First-principles data

Q: What does DFT (r2SCAN) give for PbCaGeO₅ [#15]?
A: The cell volume is 436.5 Å³, the number of atoms in the cell is 32 and the volume per atom is 13.64 Å³.

Task: estimate the GFN1-xTB (tight binding) result for SnGeSi₁₄ [#38].
Answer: unit cell volume (32 atoms) 723.8 Å³

Task: estimate the DFT (r2SCAN) result for CoNdGe [#129].
Answer: unit cell volume 120.8 Å³ and number of formula units Z 2

Task: estimate the DFT (r2SCAN) result for AlGaCo₂ [#225].
Answer: unit cell volume 184.3 Å³ and number of formula units Z 4

Task: estimate the DFT (r2SCAN) result for Cu2CN2 [I4/mmm].
Answer: volume of the unit cell 121.6 Å³ and number of atoms in the cell 10

Task: estimate the DFT (r2SCAN) result for AlCuSi₂As₄ [#82].
Answer: unit-cell volume 337.0 Å³, number of formula units Z 2 and volume per atom 21.06 Å³

Task: estimate the DFT (r2SCAN) result for Hg₄Zr₆Sc₃B₁₆ [#156].
Answer: unit cell volume 363.4 Å³ and number of atoms in the cell 29

Q: What does DFT (r2SCAN) give for Ba3Ag3In [Cmcm]?
A: The unit cell volume (28 atoms) is 924.0 Å³.

Task: estimate the DFT (PBEsol) result for NbTiC₂ [#123].
Answer: conventional cell volume 42.02 Å³ and number of atoms in the cell 4

Task: estimate the hybrid DFT (HSE06) result for ZnPd₃Sr₂Ge₄ [#115].
Answer: unit cell volume 199.2 Å³ and number of atoms in the cell 10

Task: estimate the DFT (r2SCAN) result for Rh₆Sc₂B [#225].
Answer: volume of the unit cell (36 atoms) 505.1 Å³

Q: What does MACE-MPA-0 (machine-learned potential) give for Pb₃SnTe₄ [#221]?
A: The unit cell volume (8 atoms) is 278.0 Å³.